Calculated properties

We ran r²SCAN on a dilute Ga solute in dinickel germanide (space group Pnma) (remark: it replaces Ge; with a chemical potential of -0.4 eV for the replaced atom) and found that its ΔH_sol (elemental solute reference) is -0.73 eV. We ran r²SCAN on a dilute Mo solute in Al₉Co₂Sr (space group P6/mmm) (remark: it replaces Co; with a chemical potential of -1.75 eV for the replaced atom) and found that its ΔH_sol (elemental solute reference) is 0.86 eV. We ran r2SCAN+rVV10 on a dilute Cu solute in merenskyite (palladium ditelluride) (remark: it replaces Pd; with a chemical potential of -1.05 eV for the replaced atom) and found that its ΔH_sol (elemental solute reference) is 0.00 eV. When a dilute P solute in Co₂SrGe₂ (space group I4/mmm) is calculated with r²SCAN (remark: it replaces Ge; with a chemical potential of -0.37 eV for the replaced atom), the ΔH_sol (elemental solute reference) is -1.50 eV. We ran r²SCAN on a dilute Al solute in MAX-phase GaTi₂C (remark: it replaces Ga; with a chemical potential of -0.89 eV for the replaced atom) and found that its ΔH_sol (elemental solute reference) is -0.60 eV. We ran r²SCAN on a dilute Sr solute in body-centered cubic tungsten (remark: it replaces W) and found that its ΔH_sol (elemental solute reference) is 6.09 eV, its solution energy at the solubility limit is 6.09 eV, its volume change is 7.6 Å³ per solute atom and its binding energy Eb of the most strongly bound adjacent solute–vacancy pair is 1.45 eV. When a dilute Ti solute in MoP (space group P-6m2) is calculated with r²SCAN (remark: it replaces Mo; with a chemical potential of -1.16 eV for the replaced atom), the ΔH_sol (elemental solute reference) is -2.13 eV. We ran r²SCAN on a dilute Cu solute in Au₄Rh₃La₂ (space group Fmmm) (remark: it replaces Rh; with a chemical potential of -0.08 eV for the replaced atom) and found that its ΔH_sol (elemental solute reference) is -0.18 eV. We ran r²SCAN on dilute B substituting for Si in CuZrSiAs (space group P4/nmm) (remark: with a chemical potential of 0.0 eV for the replaced atom) and found that its ΔH_sol (elemental solute reference) is 1.71 eV. When a dilute V solute in eta-Sn₄Au (space group Ccce) is calculated with r²SCAN (remark: it replaces Au; with a chemical potential of -0.29 eV for the replaced atom), the ΔH_sol (elemental solute reference) is 0.27 eV. When a dilute Cr solute in hcp titanium is calculated with r²SCAN (remark: it replaces Ti), the ΔH_sol (elemental solute reference) is 0.60 eV, the solution energy at the solubility limit is 0.60 eV, the volume change is -2.0 Å³ per solute atom and the magnetic moment m of the solute is 3.2 Bohr magnetons. When a dilute Co solute in InEu₃O (space group Pm3̄m) is calculated with r2SCAN+rVV10 (remark: it replaces In; with a chemical potential of -1.59 eV for the replaced atom), the ΔH_sol (elemental solute reference) is 0.73 eV.